Computed values

formula  space group  functional  remark  formation enthalpy [eV per atom]
CoPt3  C2/m  LDA  doubtful: it includes the strain energy of another functional's geometry  0.01